DFT results

| Formula | Symmetry | Functional | Result |
|---|---|---|---|
| tetragonal Co₂RhIr₉ | P4/mmm, No. 123 | DFT-r2SCAN | V_zz at the Co nucleus 0.75 ×10²¹ V/m²; size of the Co NMR quadrupolar coupling C_Q 7.66 MHz; maximum cobalt nuclear quadrupole resonance (NQR) frequency 1.64 MHz; V_zz at the Rh nucleus -1.06 ×10²¹ V/m²; Rh quadrupolar asymmetry parameter η_Q 0.80 |
| Li2CeAgBi2 | P-3m1 | DFT-r2SCAN | V_zz at the Li nucleus 0.017 ×10²¹ V/m²; Li quadrupolar asymmetry parameter η_Q 0.01; size of the Li NMR quadrupolar coupling C_Q 0.017 MHz; maximum lithium nuclear quadrupole resonance (NQR) frequency 0.008 MHz; V_zz at the Ag nucleus -0.98 ×10²¹ V/m²; Ag quadrupolar asymmetry parameter η_Q 0.00 |